DFT results

Calculations on P6Sc5Y (C2/m, monoclinic) with DFT (r2SCAN) yield an average volume per atom of 19.5 A^3/atom.
Calculations on GePtSc2 (P21/m, monoclinic) with DFT (r2SCAN) yield a 4p orbital population per Ge atom (occupied states) of 3.4 and an occupied Ge 4p band centre relative to EF of -2.66 eV.
Calculations on CuMg4Rh (I422, tetragonal) with DFT (r2SCAN) yield an elastic shear modulus of 36.2 GPa, a modulus of elasticity of 92.2 GPa, a negative ratio of transverse to axial strain of 0.27, a theoretical density of 4.07 g/cm³, a bulk modulus −V(∂P/∂V) of 68.2 GPa and a universal anisotropy factor AU of 0.63.
With DFT-LDA, we obtain for Nb2O8SnSr (C2/m, monoclinic) (remark: doubtful) a conduction-band effective mass of 1.06 m_e.
Calculations on a-Te65As27S8 with r2SCAN+rVV10 (remark: a learned potential made the glass) yield a density (d) of 5.328 g/cm³, a modulus of elasticity of 19.652 GPa, an average coordination number of 2.387, an average bond distance of 2.672 angstrom and an energy of formation ΔEf of 0.095 eV/atom.
With hybrid DFT (HSE06), we obtain for Al vacancy in GaAl2P3 (Cc) (site 4a at 0.5 0.08 0.5) a (−/2−) CTL above the VBM of 1.30 eV, a (−/2−) CTL below the CBM of 0.99 eV, a (2−/3−) CTL above the VBM of 1.61 eV and a (2−/3−) CTL below the CBM of 0.68 eV.
With r2SCAN + SOC, we obtain for conduction electrons in NaBN2H6 (sodium hydrazinidoborane) (P21/c, monoclinic) a Seebeck coefficient α for a doping density of 1e+18/cm³ at 300 K of -597 μV K⁻¹, a Seebeck coefficient α for a doping density of 1e+19/cm³ at 300 K of -400 μV K⁻¹, a Seebeck coefficient α for a doping density of 1e+20/cm³ at 300 K of -210 μV K⁻¹ and a Seebeck coefficient α for a doping density of 1e+21/cm³ at 300 K of -67 μV K⁻¹.
With DFT (r2SCAN), we obtain for LiN4Zr3 (Pm-3m, cubic) a bulk modulus B0 of 241 GPa.
With DFT (PBEsol), we obtain for CaYCo2Ga (Imm2) a bulk modulus B0 of 89 GPa.
With r2SCAN+rVV10, we obtain for a random mixed crystal of BaAgBi0.5P0.5 (P63/mmc, hexagonal) a mixing enthalpy of 28.6 meV per atom, a symmetric Margules parameter W of 0.343 eV per shared site, a theoretical density of 6.91 g/cm³ and a deviation from Vegard's law, (V − V_Vegard)/V_Vegard of 0.6 %.
Calculations on C36H34O2 (P-1) with r2SCAN+rVV10 yield an average Bader volume per C atom of 10.4 Å³, an average Bader volume per H atom of 6.7 Å³ and an average Bader volume per O atom of 13.2 Å³.
Calculations on RbVF3 (Pm-3m) with r2SCAN+U yield a 4p orbital population per Rb atom (occupied states) of 6.0, a DOS-weighted average of E − E_VBM over occupied Rb 4p states of -11.25 eV, a 3d orbital population per V atom (occupied states) of 3.4, a DOS-weighted average of E − E_VBM over occupied V 3d states of -0.78 eV, a 2p orbital population per F atom (occupied states) of 5.7 and a DOS-weighted average of E − E_VBM over occupied F 2p states of -5.92 eV.